First-principles data

We ran r²SCAN+rVV10 on NpHgGeI6 in P312 and found that its electron effective mass for density of states calculations is 11 mₑ, its Nc at 300 K is 9.5e+20 cm⁻³, its energy distance to the next-lowest conduction band with the same spin orientation is 0.01 eV, its effective mass of holes is 1.5 mₑ, its hole density-of-states effective mass is 1.4 mₑ and its effective DOS Nv (T = 300 K) is 4.1e+19 cm⁻³.
We ran r²SCAN+rVV10 on C11H13N5O4 in P21 and found that its electron effective mass for density of states calculations is 6.8 mₑ, its Nc at 300 K is 4.5e+20 cm⁻³, its E_CB2 − E_CB1 is 0.00 eV, its effective mass of holes is 9.5 mₑ, its hole density-of-states effective mass is 7.3 mₑ and its effective DOS Nv (T = 300 K) is 5e+20 cm⁻³.
When PuLiKS3 in Cmcm is calculated with r2SCAN meta-GGA, the electron effective mass for density of states calculations is 9.1 mₑ, the Nc at 300 K is 6.9e+20 cm⁻³, the energy distance to the next-lowest conduction band with the same spin orientation is 0.00 eV, the energy of the opposite-spin conduction band minimum above the CBM is 1.17 eV, the effective mass of holes is 1.6 mₑ and the hole density-of-states effective mass is 3.0 mₑ.
We ran r2SCAN meta-GGA on TaPuBa2O6 in Fm-3m and found that its electron effective mass for density of states calculations is 1.4 mₑ, its Nc at 300 K is 4e+19 cm⁻³, its energy distance to the next-lowest conduction band with the same spin orientation is 0.00 eV, its energy of the opposite-spin conduction band minimum above the CBM is 0.34 eV, its hole density-of-states effective mass is 40 mₑ and its effective DOS Nv (T = 300 K) is 6.3e+21 cm⁻³.
We ran r²SCAN+rVV10 on TlNaSe in Pnma and found that its electron effective mass for density of states calculations is 1.2 mₑ, its Nc at 300 K is 3.5e+19 cm⁻³, its E_CB2 − E_CB1 is 0.00 eV, its effective mass of holes is 0.62 mₑ, its hole density-of-states effective mass is 1.0 mₑ and its effective DOS Nv (T = 300 K) is 2.6e+19 cm⁻³.
When ULi2Rb3Br9 in P-3m1 is calculated with r²SCAN+U, the electron effective mass for density of states calculations is 5.8 mₑ, the Nc at 300 K is 3.5e+20 cm⁻³, the energy distance to the next-lowest conduction band with the same spin orientation is 0.00 eV, the energy of the opposite-spin conduction band minimum above the CBM is 1.03 eV, the effective mass of holes is 3.6 mₑ and the hole density-of-states effective mass is 1.7 mₑ.
We ran r²SCAN+rVV10 on LaBaNaBr6 in P-31c and found that its electron effective mass for density of states calculations is 41 mₑ, its Nc at 300 K is 6.6e+21 cm⁻³, its E_CB2 − E_CB1 is 0.00 eV, its effective mass of holes is 5.0 mₑ, its hole density-of-states effective mass is 11 mₑ and its effective DOS Nv (T = 300 K) is 8.6e+20 cm⁻³.
We ran r2SCAN meta-GGA on IrAuSe2 in R-3m and found that its electron effective mass for density of states calculations is 1.1 mₑ, its Nc at 300 K is 2.8e+19 cm⁻³, its E_CB2 − E_CB1 is 2.27 eV, its effective mass of holes is 0.88 mₑ, its hole density-of-states effective mass is 3.4 mₑ and its effective DOS Nv (T = 300 K) is 1.6e+20 cm⁻³.
We ran r²SCAN+rVV10 on TaCu2NaSe4 in P-42m and found that its electron effective mass for density of states calculations is 1.7 mₑ, its Nc at 300 K is 5.6e+19 cm⁻³, its E_CB2 − E_CB1 is 0.64 eV, its effective mass of holes is 0.82 mₑ, its hole density-of-states effective mass is 2.2 mₑ and its effective DOS Nv (T = 300 K) is 8.1e+19 cm⁻³.
We ran r2SCAN meta-GGA on Ga2PdNiTi2Li2 in P-4m2 and found that its electron effective mass for density of states calculations is 1.9 mₑ, its Nc at 300 K is 6.4e+19 cm⁻³, its E_CB2 − E_CB1 is 0.31 eV, its effective mass of holes is 1.3 mₑ, its hole density-of-states effective mass is 3.6 mₑ and its effective DOS Nv (T = 300 K) is 1.7e+20 cm⁻³.
When Mn2Na2Cl7 in C2/m is calculated with r²SCAN+U+rVV10, the electron effective mass for density of states calculations is 6.0 mₑ, the Nc at 300 K is 3.7e+20 cm⁻³, the energy distance to the next-lowest conduction band with the same spin orientation is 3.17 eV, the effective mass of holes is 3.2 mₑ, the hole density-of-states effective mass is 5.2 mₑ and the effective DOS Nv (T = 300 K) is 3e+20 cm⁻³.
When InAl3B4O12 in R32 is calculated with r2SCAN meta-GGA, the electron effective mass for density of states calculations is 0.58 mₑ, the Nc at 300 K is 1.1e+19 cm⁻³, the E_CB2 − E_CB1 is 4.19 eV, the effective mass of holes is 11 mₑ, the hole density-of-states effective mass is 26 mₑ and the effective DOS Nv (T = 300 K) is 3.4e+21 cm⁻³.
We ran r2SCAN meta-GGA on RbSbS2O8 in R32 and found that its electron effective mass for density of states calculations is 13 mₑ, its Nc at 300 K is 1.2e+21 cm⁻³, its E_CB2 − E_CB1 is 0.00 eV, its effective mass of holes is 13 mₑ, its hole density-of-states effective mass is 25 mₑ and its effective DOS Nv (T = 300 K) is 3.1e+21 cm⁻³.
We ran r2SCAN meta-GGA on PaRaO2N in P4/mmm and found that its electron effective mass for density of states calculations is 6.8 mₑ, its Nc at 300 K is 4.4e+20 cm⁻³, its E_CB2 − E_CB1 is 0.19 eV, its effective mass of holes is 0.94 mₑ, its hole density-of-states effective mass is 1.5 mₑ and its effective DOS Nv (T = 300 K) is 4.7e+19 cm⁻³.
When Ba2B10O17 in P-1 is calculated with r2SCAN meta-GGA, the electron effective mass for density of states calculations is 0.68 mₑ, the Nc at 300 K is 1.4e+19 cm⁻³, the E_CB2 − E_CB1 is 0.08 eV, the effective mass of holes is 7.8 mₑ, the hole density-of-states effective mass is 6.2 mₑ and the effective DOS Nv (T = 300 K) is 3.9e+20 cm⁻³.
When KLiPtCl6 in P312 is calculated with r²SCAN+rVV10, the electron effective mass for density of states calculations is 8.9 mₑ, the Nc at 300 K is 6.6e+20 cm⁻³, the E_CB2 − E_CB1 is 0.05 eV, the effective mass of holes is 5.5 mₑ, the hole density-of-states effective mass is 10 mₑ and the effective DOS Nv (T = 300 K) is 8.3e+20 cm⁻³.